At the DFT-r2SCAN level, AgCd2GaSe4 [Cm] (-1% biaxial strain in the (010) plane) shows a maximum first-shell bond length around gallium of 2.547 Å and a (010) out-of-plane strain of 1.126 %.

At the DFT-r2SCAN level, ScIn2GaN4 [C2/m] (+1.5% biaxial strain in the (010) plane) shows a maximum first-shell bond length around gallium of 2.280 Å and a (010) out-of-plane strain of -0.816 %.